Calculated properties

1. hexagonal SnPbSr (space group P63/mmc, hexagonal): MACE-MPA-0 (machine-learned potential) unit-cell volume 414.9 Å³, number of formula units Z 4
2. HfNbW2C4 (space group Pmm2): PBEsol unit-cell volume (8 atoms) 86.65 Å³
3. rhombohedral ordered In0.25Ga0.75BO3 (space group R32, rhombohedral): r²SCAN+rVV10 unit cell volume (hexagonal axes, 60 atoms) 559.2 Å³, volume per atom 9.320 Å³
4. tetragonal Pd3CaGe (space group P4mm, tetragonal): r2SCAN unit cell volume 92.70 Å³, number of formula units Z 1